DFT results

When Ru2ZrHfH6 in Fm-3m is calculated with r2SCAN, the unit cell volume is 347.6 Å³ and the number of formula units Z is 4.